First-principles data

When Si on S's site in Tl2SiS3 (P-1) (site 2i at 0.48 0.75 1.0) is calculated with r2SCAN+rVV10 with HSE06 band edges, the number of unpaired electrons in the +2 charge state is 0.00, the number of unpaired electrons in the 0 charge state is 0.00, the number of unpaired electrons in the -1 charge state is 1 and the number of unpaired electrons in the -2 charge state is 0.00.
When a vacancy on the Al sublattice in orthorhombic Ga₂AlN₃ (Imm2) is calculated with r2SCAN with HSE06 band edges, the number of unpaired electrons in the +3 charge state is 0.00, the number of unpaired electrons in the +1 charge state is 0.00, the number of unpaired electrons in the 0 charge state is 3, the number of unpaired electrons in the -1 charge state is 2, the number of unpaired electrons in the -2 charge state is 1 and the number of unpaired electrons in the -3 charge state is 0.00.
When Cr on Cu's site in Cu2CdSiSe4 (Pmn21) is calculated with r2SCAN with HSE06 band edges, the number of unpaired electrons in the +1 charge state is 4 and the number of unpaired electrons in the 0 charge state is 5.
When a Zn interstitial defect in GaAs is calculated with r2SCAN with HSE06 band edges, the number of unpaired electrons in the +2 charge state is 0.00, the number of unpaired electrons in the +1 charge state is 1 and the number of unpaired electrons in the 0 charge state is 0.00.
When a vacancy on the S sublattice in orthorhombic Ga₅As₃S₃ (Pmm2) (site 1b, x/a = 0, y/b = 0.5, z/c = 0.8) is calculated with r2SCAN with HSE06 band edges, the number of unpaired electrons in the 0 charge state is 0.00 and the number of unpaired electrons in the -1 charge state is 1.
When a vacancy on the Br sublattice in orthorhombic BaThBr₆ (Pmma) (crystallographic site 2f, (x, y, z) = (0.25, 0.5, 0.04)) is calculated with r2SCAN+rVV10 with HSE06 band edges (remark: further charges may be stable), the number of unpaired electrons in the +1 charge state is 0.00 and the number of unpaired electrons in the 0 charge state is 1.
We ran r2SCAN with HSE06 band edges on a La interstitial in hexagonal LaHPo (P-6m2) (remark: further charges may be stable) and found that its number of unpaired electrons in the +3 charge state is 0.00 and its number of unpaired electrons in the +2 charge state is 1.
We ran r2SCAN with HSE06 band edges on an O interstitial in tetragonal Zn₂OS (I-42d) and found that its number of unpaired electrons in the +1 charge state is 1 and its number of unpaired electrons in the 0 charge state is 0.00.
We ran r2SCAN with HSE06 band edges on a vanadium-on-Mg antisite in brannerite-type MgV₂O₆ and found that its number of unpaired electrons in the +3 charge state is 0.00, its number of unpaired electrons in the +2 charge state is 1, its number of unpaired electrons in the +1 charge state is 2 and its number of unpaired electrons in the 0 charge state is 3.
When a substitutional Nb impurity at the Hf site in tetragonal Hf₂ON₂ (I4/mmm) is calculated with r2SCAN with HSE06 band edges (remark: further charges may be stable), the number of unpaired electrons in the +1 charge state is 0.00 and the number of unpaired electrons in the 0 charge state is 1.
We ran r2SCAN+rVV10 with HSE06 band edges on a substitutional Al impurity at the Ti site in tetragonal Ba₃TiS₅ (I4/mcm) (remark: further charges may be stable) and found that its number of unpaired electrons in the 0 charge state is 1 and its number of unpaired electrons in the -1 charge state is 0.00.
We ran r2SCAN with HSE06 band edges on a Ba-on-Zn antisite in monoclinic BaZn₂(PO₄)₂ (P2₁/c) (Wyckoff 4e, x = 0.43, y = 0.07, z = 0.71) and found that its number of unpaired electrons in the +1 charge state is 1 and its number of unpaired electrons in the 0 charge state is 0.00.